formula; space group; case; method; remark; result
tetragonal W2ZrTa3; P4/mmm, tetragonal; +3% uniaxial strain along [001], other dimensions held; PET-OMAD-S (machine-learned potential); without LO-TO splitting; highest-frequency Γ mode without LO–TO splitting 171 1/cm
monoclinic gadolinium pyrogermanate; C2/m, monoclinic; -; DFT (r2SCAN); -; formation energy per atom -2.76 eV per atom
orthorhombic BiCs2Br5; Pnma, orthorhombic; -; r²SCAN+rVV10; -; "energy above hull (E_hull) 25 meV/atom; cohesive energy 2.93 eV per atom; density 4.91 g/cm³; formation energy per atom including spin-orbit coupling -1.439 eV per atom"
tetragonal Rh5Ta4; I4/mmm, tetragonal; -; DFT (r2SCAN); -; formation energy per atom -0.54 eV per atom
orthorhombic PdSr2Ba; Cmcm, orthorhombic; -; hybrid DFT (HSE06); -; density of states within about 0.2 eV of the Fermi energy 0.490 states/eV per atom
tetragonal NiGdSrO4; I4mm, tetragonal; -; DFT (r2SCAN); -; B0 159 GPa
trigonal Ga3InP2Sb2; P3m1, trigonal; -; DFT (r2SCAN); -; formation energy per atom -0.27 eV per atom
tetragonal MgScLa4; P4/mmm, tetragonal; -; DFT (r2SCAN); -; "second-order elastic constant C11 49.5 GPa; second-order elastic constant C12 6.4 GPa; second-order elastic constant C13 25.1 GPa; second-order elastic constant C33 37.6 GPa; second-order elastic constant C44 33.4 GPa; second-order elastic constant C66 21.4 GPa"
monoclinic FeIr5; Pm, monoclinic; at 4 GPa; DFT (PBEsol); -; "density of states within about 0.2 eV of the Fermi energy 1.035 states/eV per atom; near-EF spin polarization 16.55 %; highest spin magnetic moment among all atomic sites 2.427 Bohr magnetons"
hexagonal SnSrSi3O9; P-6c2, hexagonal; silicon vacancy defect (VSi); hybrid DFT (HSE06); -; "(-/2-) charge transition level above the VBM 3.21 eV; (-/2-) charge transition level below the CBM 2.52 eV; (2-/3-) charge transition level above the VBM 4.62 eV; (2-/3-) charge transition level below the CBM 1.11 eV; (3-/4-) charge transition level above the VBM 4.64 eV; (3-/4-) charge transition level below the CBM 1.09 eV"
(0 0 1)-oriented orthorhombic SnNi2Ca surface; Pmma, orthorhombic; no spin; DFT (r2SCAN); -; specific surface energy 0.47 J/m^2
monoclinic AgKRbAs; P21/m, monoclinic; -; r²SCAN+rVV10; -; "Bader volume averaged over Rb sites 28.9 Å³; Bader volume averaged over K sites 23.0 Å³; Bader volume averaged over Ag sites 30.0 Å³; Bader volume averaged over As sites 40.1 Å³"
rhombohedral Zn2Rh3; R-3m, rhombohedral; -; PBEsol+DMFT; -; "largest long-lived d-shell local moment in the paramagnetic state 0.172 Bohr magnetons; max. instantaneous d moment 1.320 Bohr magnetons; mass enhancement factor 1.204"
orthorhombic InPd2Sc6; Immm, orthorhombic; -; DFT (r2SCAN); -; "partial DOS of Sc 3d states at EF per eV and Sc atom 0.88; partial DOS of Pd 4d states at EF per eV and Pd atom 0.086; partial DOS of In 5s states at EF per eV and In atom 0.011; partial DOS of In 5p states at EF per eV and In atom 0.17"
Zr5Ge3 on GaAs(001); -; -; r²SCAN with HSE06 band edges; this method failed its lab check; "electron Schottky barrier 0.65 eV; hole Schottky barrier 0.58 eV"
tetragonal CdMgSi2As4; I-4, tetragonal; -; HSE06+SOC; -; "σa/τ (undoped, 900 K) 5.8e-05 ×10¹⁸ per Ω m s; intrinsic σ/τ along c at 900 K 4.8e-05 ×10¹⁸ per Ω m s"